First-principles data

- MgIn2Ge2 (space group P-3m1, no. 164): r2SCAN K0 52 GPa
- AgIrAsO6 (space group P-31c): HSE06 magnitude of the largest Ir magnetic moment within atomic spheres 1.02 μB, magnitude of the largest O magnetic moment within atomic spheres 0.18 μB
- La2AlN3 (space group C2/c, no. 15): r2SCAN % change in a per 1% change in cell volume 0.47, per cent change in b-axis length for a unit-cell volume change of 1 per cent 0.32, relative change in cell parameter c (%) for a relative volume change of 1% 0.21
- Ba2Mg2P2O (space group I4/mmm): mBEEF ΔEf -1.58 eV per atom
- CuAlP2Se6 (space group R3, no. 146), at a temperature of 300 K: r2SCAN+rVV10 lattice thermal conductivity along the a axis 2.6 W/m·K, lattice thermal conductivity κl in the b direction 2.6 W/m·K, κ_lat (c axis) 0.66 W/m·K
- LuMn6AlGe5(10-10) surface (space group P6mm, no. 183): r2SCAN γ_surf 1.41 J/m^2
- La2Pt4AuSn3 (space group P-4m2, no. 115), 119Sn Mössbauer effect: r2SCAN average Mössbauer isomer shift (IS) referenced to CaSnO3 or SnO2 1.61 mm/s
- Ba3Bi(BO3)3 (space group R-3): r2SCAN modulus of the boron nuclear quadrupole coupling e²Qq/h 2.99 MHz, highest NQR transition frequency for B 1.50 MHz
- GeBi2SeTe3 (space group R3m, no. 160), (11-20) in-plane biaxial strain of +1.2%: r2SCAN+rVV10 average volume per atom 31.8 Å3/atom
- Sc5MgCo4 (space group P4/mmm): r2SCAN + SOC spin magnetisation 0.09 T
- zirconium(IV) fluoride (space group P21/c, no. 14): r2SCAN 1D u_rms(Zr) at 298 K 0.062 angstrom, 1D u_rms(F) at 298 K 0.096 angstrom
- Ca2LaNbO6 (space group Pc), Ca vacancy, site 2a at 0.23 0.25 0.75: r2SCAN with HSE06 band edges (remark: further charges may be stable) number of unpaired electrons (q = +4) 0.00, number of unpaired electrons (q = +2) 0.00, number of unpaired electrons (q = -2) 0.00
- Gd3Ni (space group Pnma, no. 62): r2SCAN m(Ni) -0.11 μB
- YNb2N4 (space group Cmcm): r2SCAN, harmonic min ω_opt(Γ) (r2SCAN, < 0 if imaginary) 78 cm⁻¹, highest Γ-point phonon frequency without LO-TO splitting (r2SCAN) 703 cm⁻¹, lowest r2SCAN phonon frequency at zone-boundary points q = G/2 (negative if imaginary) 47 cm⁻¹, frequency of the leading phonon instability in r²SCAN (negative, 0 if no mode is unstable) 0 cm⁻¹, highest r2SCAN phonon frequency 708 cm⁻¹, first moment of the normalized r2SCAN phonon density of states 359 cm⁻¹
- P4/mmm NbIr(101) on P42/mnm GeO2(110): r2SCAN+rVV10 with HSE06 band edges (remark: this method failed a lab check: a barrier's change between two metals on one substrate) n-type Schottky barrier height 0.20 eV, p-type Schottky barrier height 3.55 eV
- lithium metavanadate (space group R-3, no. 148): PBEsol average volume per atom 9.6 Å3/atom
- Pm-3m TbZn(110) on I-42d CuInS2(101): r2SCAN+rVV10 with HSE06 band edges (remark: this method failed a lab check: a barrier's change between two metals on one substrate; 4f levels left out) n-type Schottky barrier height 0.115 eV, p-type Schottky barrier height 1.07 eV
- Ba2Co2AlF11 (space group P32): r2SCAN+U shifted to the HSE06 gap direct-transition absorption onset at α = 1 × 10⁴ cm⁻¹ 6.31 eV, calculated onset energy in excess of the band gap Eg 1.33 eV, direct-transition absorption onset at α = 10 × 10⁴ cm⁻¹ 8.58 eV, absorption coefficient at 589 nm from direct transitions 0.00 per μm, ideal solar cell efficiency for a 0.5 μm thick absorber with direct absorption only 0.0 %
- La4SnTe2S (space group Imma, no. 74): r2SCAN+rVV10 electric field gradient Vzz at Sn -1.43 ×10²¹ V/m², asymmetry parameter η of the Sn EFG tensor 0.47, electric field gradient Vzz at S -0.72 ×10²¹ V/m², asymmetry parameter η of the S EFG tensor 0.92, modulus of the sulfur nuclear quadrupole coupling e²Qq/h 1.21 MHz, highest NQR transition frequency for S 0.687 MHz
- Zr4O(0001) surface (space group R-3, no. 148), half a plane of O termination above 3 Zr, O, 3 Zr and O and, on the other side, half a plane of O termination above 3 Zr and 3 Zr: r2SCAN mean surface energy γ 1.82 J/m^2, average tensile surface stress (τ11 + τ22)/2 0.8 N/m
- Cu2Sn (space group Fd-3m, no. 227): r2SCAN average Bader volume of Cu 13.1 Å^3, average Bader volume of Sn 19.9 Å^3
- YNi4In (space group F-43m, no. 216): r2SCAN maximum phonon energy 36 meV
- Bi9Sb (space group Cm, no. 8): r2SCAN+rVV10 average Bader charge of Bi 0.02 e, average Bader charge of Sb -0.18 e
- Ni9Ge (space group P4/m): r2SCAN shear modulus 89 GPa, elastic modulus 235 GPa
- manganese tetraboride (space group Immm, no. 71), collinear up-up-down state: WC (remark: doubtful: it includes the strain energy of another functional's geometry) energy difference ΔE with respect to the FM-initialised solution -4.999 meV per Mn atom
- Cd2Zn3S4Te (space group R3m): PBEsol K0 62 GPa
- KEuPdO3 (space group C2/m, no. 12), at a temperature of 300 K: r2SCAN phonon frequency at which cumulative κ_lat reaches 50% of the total 49 cm⁻¹, phonon frequency at which cumulative κ_lat reaches 90% of the total 163 cm⁻¹
- winstanleyite (titanium tellurite): HSE06 net magnetic moment μ 0.00 μB per atom
- InGa2P2Sb (space group Imm2), -0.75% uniaxial strain along [010]: LDA average volume per atom 23.7 Å3/atom
- ZrVCr (space group Imma, no. 74): r2SCAN electric field gradient Vzz at Zr -2.03 ×10²¹ V/m², asymmetry parameter η of the Zr EFG tensor 0.19, modulus of the zirconium nuclear quadrupole coupling e²Qq/h 8.64 MHz, highest NQR transition frequency for Zr 2.57 MHz, electric field gradient Vzz at V 1.37 ×10²¹ V/m², asymmetry parameter η of the V EFG tensor 0.69
- CaZnOSe (space group P63mc, no. 186): r2SCAN K0 69 GPa
- CrFeRh6 (space group P4/mmm, no. 123): r2SCAN unscreened Drude plasma frequency ħω_p 5.49 eV, smallest eigenvalue of the unscreened plasma frequency tensor 5.17 eV, lowest-energy plasmon 9.08 eV, plasmonic quality factor −ε1/ε2 at 633 nm 0.63, solar-weighted absorptance of an optically thick sample 24 %, visible light transmittance of a 10 nm film 11 %